We ran HSE06 on AlN (F-43m) (+3.6% shear strain between [001] and [110]) and found that its calculated band gap Eg is 4.38 eV. Experiment gives unstrained AlN (zincblende, F-43m) a band gap of 5.34 eV.
We ran HSE06 on barium selenate (BaSeO₄) (P2₁/c) and found that its calculated band gap Eg is 6.09 eV.